Simulation summary

formula; symmetry; functional; remark; B/G ratio; longitudinal sound velocity [km/s]; shear wave velocity [km/s]; Debye-averaged speed of sound [km/s]; θ_D [K]; minimum lattice thermal conductivity κ_min [W/m·K]
Sn3F8; P21/c; r2SCAN+rVV10; -; 1.78; 3.32; 1.88; 2.09; 252; 0.65
AuCrO4; P21/m, monoclinic; r2SCAN+U; -; 1.97; 2.84; 1.56; 1.74; 212; 0.56
CuAl; Pmma, orthorhombic; r2SCAN meta-GGA; metallic, and in good metals electrons carry most of the heat; 1.93; 6.24; 3.45; 3.85; 487; 1.3
La3RuPt2Sn3; P-62m, hexagonal; r2SCAN meta-GGA; metallic, and in good metals electrons carry most of the heat; 2.44; 3.98; 2.05; 2.29; 238; 0.55
CaTiPd6; P4/mmm, tetragonal; r2SCAN meta-GGA; metallic, and in good metals electrons carry most of the heat; 2.73; 4.66; 2.31; 2.60; 307; 0.82
fergusonite YNbO4; -; r2SCAN meta-GGA; -; 2.38; 6.52; 3.38; 3.78; 488; 1.4
HgZnSe2; Pmn21, orthorhombic; r2SCAN+rVV10; -; 3.10; 3.48; 1.65; 1.86; 188; 0.44
Mg2NiCuGa4; Amm2, orthorhombic; r2SCAN meta-GGA; metallic, and in good metals electrons carry most of the heat; 1.87; 5.09; 2.85; 3.17; 378; 0.96
MgAgIn; P-62m, hexagonal; r2SCAN meta-GGA; metallic, and in good metals electrons carry most of the heat; 4.58; 3.42; 1.41; 1.59; 174; 0.47
CaFeZnP; P4/nmm, tetragonal; r2SCAN meta-GGA; metallic, and in good metals electrons carry most of the heat; 2.40; 4.54; 2.35; 2.63; 294; 0.73
SrMg2Ge2; I4/mmm, tetragonal; r2SCAN meta-GGA; metallic, and in good metals electrons carry most of the heat; 1.35; 5.04; 3.08; 3.40; 354; 0.76
V2MnB2; Immm; r2SCAN meta-GGA; metallic, and in good metals electrons carry most of the heat; 1.16; 8.70; 5.51; 6.06; 850; 2.4
IrAgB; Fdd2; r2SCAN meta-GGA; metallic, and in good metals electrons carry most of the heat; 2.66; 4.90; 2.45; 2.75; 347; 0.98
NbVCrRu; P4mm; r2SCAN meta-GGA; metallic, and in good metals electrons carry most of the heat; 1.95; 5.77; 3.19; 3.55; 438; 1.2
Mg3Rh2Si; Fd-3m, cubic; r2SCAN meta-GGA; metallic, and in good metals electrons carry most of the heat; 1.95; 6.01; 3.32; 3.70; 436; 1.1
C2H8CaO6P2; C2/c, monoclinic; r2SCAN+rVV10; -; 1.64; 4.34; 2.51; 2.79; 386; 1.1
Na2PdCl4; P4/ncc; r2SCAN meta-GGA; -; 2.21; 3.30; 1.75; 1.96; 201; 0.45
Cd2OSe; Cmc21, orthorhombic; r2SCAN meta-GGA; -; 5.97; 3.67; 1.36; 1.54; 168; 0.48
SrNiIn6; P4/mmm; r2SCAN meta-GGA; metallic, and in good metals electrons carry most of the heat; 2.18; 3.56; 1.90; 2.12; 217; 0.48
Sn6TeSe2S3; C2/m, monoclinic; r2SCAN+rVV10; metallic, and in good metals electrons carry most of the heat; 1.90; 3.42; 1.90; 2.12; 211; 0.45
huntite-type NdGa3(BO3)4; -; r2SCAN meta-GGA; -; 2.97; 7.47; 3.60; 4.05; 564; 1.8
Nd2B8O15; P2/c, monoclinic; r2SCAN meta-GGA; -; 1.56; 8.68; 5.10; 5.65; 824; 2.5
Cu(NH3)2Br; C2/c, monoclinic; r2SCAN+rVV10; -; 2.82; 2.96; 1.45; 1.63; 219; 0.67
r-BS; -; r2SCAN+rVV10; -; 1.23; 6.93; 4.33; 4.77; 593; 1.5